Computed values

| Formula | Symmetry | Theory | Share of polar phonons in the pure crystal's scattering of holes at 600 K [%] | Ratio of the best axis's peak power factor with holes at 600 K by AMSET to the worst axis's at that doping | Peak power factor with holes at 600 K by AMSET along the best axis [μW/(cm K²)] | Conductivity with 10¹⁹ holes per cm³ at 600 K by AMSET [S/cm] | Mobility with 10¹⁹ holes per cm³ at 600 K by AMSET [cm²/(V s)] |
|---|---|---|---|---|---|---|---|
| stannite CuZn2GaSe4 | I-42m | AMSET without the carriers' screening of phonons (r²SCAN's bands fitted to HSE06's, with spin-orbit coupling) | 97 | 1.0 | 16.4 | 25 | 15 |